Simulation summary

Zr₆C₃ON₂ (space group C2/m) by r2SCAN => reflectivity at 450 nm 19 %, reflectivity at 550 nm 42 %, reflectivity at 633 nm 66 %, reflectivity at 650 nm 68 %
B20 rhenium monosilicide by r2SCAN => reflectivity at 450 nm 46 %, reflectivity at 550 nm 46 %, reflectivity at 633 nm 40 %, reflectivity at 650 nm 37 %